We ran DFT-r2SCAN on W2Mn4Al3C3 in C2/c and found that its energy above hull is 111 meV/atom, its cohesive energy is 5.33 eV/atom, its states at Fermi level is 0.34 per eV per atom, its unenhanced Sommerfeld coefficient is 9.6 mJ/(mol K²), its density is 7.88 g/cm³ and its formation energy with spin-orbit coupling is -0.115 eV/atom. We ran DFT-r2SCAN on MoMnNi14 in P4/mmm and found that its energy above hull is 41 meV/atom, its cohesive energy is 4.65 eV/atom, its states at Fermi level is 1.12 per eV per atom, its unenhanced Sommerfeld coefficient is 42.4 mJ/(mol K²) and its density is 9.19 g/cm³. We ran r²SCAN+rVV10 on NaTeI4 in I-4m2 and found that its energy above hull is 36 meV/atom, its cohesive energy is 2.11 eV/atom, its states at Fermi level is 0.16 per eV per atom, its unenhanced Sommerfeld coefficient is 2.28 mJ/(mol K²), its density is 4.68 g/cm³ and its formation energy with spin-orbit coupling is -0.535 eV/atom. We ran DFT-r2SCAN on Nb4CoP in P4/mcc and found that its energy above hull is 74 meV/atom, its cohesive energy is 6.09 eV/atom, its states at Fermi level is 0.76 per eV per atom, its unenhanced Sommerfeld coefficient is 10.74 mJ/(mol K²) and its density is 8.18 g/cm³. In the lab, it shows a density of 8.2 g/cm³ (Nb4CoSi type, X-ray density, X-ray diffraction). When Fe5Al3 in Im-3m is calculated with DFT-r2SCAN, the energy above hull is 101 meV/atom, the cohesive energy is 4.39 eV/atom, the states at Fermi level is 0.78 per eV per atom, the unenhanced Sommerfeld coefficient is 14.80 mJ/(mol K²) and the density is 5.99 g/cm³. When La2MgIn9 in P4/mmm is calculated with DFT-r2SCAN, the energy above hull is 18 meV/atom, the cohesive energy is 3.01 eV/atom, the states at Fermi level is 0.48 per eV per atom, the unenhanced Sommerfeld coefficient is 13.7 mJ/(mol K²) and the density is 7.07 g/cm³. We ran DFT-r2SCAN on Ni4AuZn3 in Pmma and found that its energy above hull is 45 meV/atom, its cohesive energy is 3.46 eV/atom, its states at Fermi level is 0.45 per eV per atom, its unenhanced Sommerfeld coefficient is 8.56 mJ/(mol K²), its density is 10.65 g/cm³ and its formation energy with spin-orbit coupling is -0.158 eV/atom. We ran DFT-r2SCAN on Sc4CO in Imma and found that its energy above hull is 48 meV/atom, its cohesive energy is 5.81 eV/atom, its states at Fermi level is 0.68 per eV per atom, its unenhanced Sommerfeld coefficient is 9.66 mJ/(mol K²) and its density is 3.52 g/cm³.